Simulation summary

- monoclinic CmS2 [P21/m]: MS1 volume of the unit cell 122.1 Å³, number of atoms in the cell 6